Computed values

Compound & Space group & Case & Theory & Frequency at 50% cumulative lattice thermal conductivity for 100 nm grains [cm⁻¹] & Frequency at 90% cumulative lattice thermal conductivity for 100 nm grains [cm⁻¹] \\
\hline
orthorhombic Ni₄Nb₂O₉ & Pbcn, No. 60 & for T = 600 K & r2SCAN+U & 73 & 183 \\